Th3Ir2CuGa3 (P-62m, #189) by r²SCAN → density 12.17 g/cm^3, E_compound − E_competing phases 1 meV atom⁻¹, atomization energy per atom 5.77 eV atom⁻¹, density of states at the Fermi level 0.28 per eV per atom
TlSiH2Br (P21/m, #11) by r2SCAN+rVV10 → net magnetization 0.00 Bohr magnetons per atom
GaBAs2 (P-4m2, #115) by PBE → computed band gap Eg 0.48 eV
LiPO3 (C2221) by r2SCAN0 → enthalpy of formation -2.48 eV atom⁻¹; vs expt.: LiPO3 (monoclinic, P2/c): formation enthalpy = -1254.8 kJ/mol (298 K)
BiPO4 (I41/a) by r²SCAN → enthalpy of formation -2.04 eV atom⁻¹; vs expt.: BiPO4 (monoclinic, P21/c): formation enthalpy = -1173 kJ/mol
3C-SiC (F-43m) by PBE → orientationally averaged effective hole mass (harmonic average) 0.494 m_0; vs expt.: hole mass = 0.45 m_e (3C)
Na3TlCl4 (Pm-3m, #221) by r²SCAN → net magnetization 0.00 Bohr magnetons per atom
Ga2AlP3 (Imm2, #44) by PBEsol → computed lowest direct bandgap 1.860 eV